Simulation summary

Task: estimate the r²SCAN+rVV10 result for the tetragonal CaMoO4(001)/monoclinic La2Si2O7(011) interface.
Answer: work of separation W_sep 0.81 J/m2, minimum atom–atom distance between film and substrate 2.20 Å and dipole-induced potential shift at the interface 2.34 eV

Q: What does r²SCAN+rVV10 give for monoclinic SrZnSb [C2/m] (for T = 600 K)?
A: The frequency at which the normalised accumulated lattice thermal conductivity for 100 nm crystallites reaches 50% is 44 1/cm and the frequency at which the normalised accumulated lattice thermal conductivity for 100 nm crystallites reaches 90% is 99 1/cm.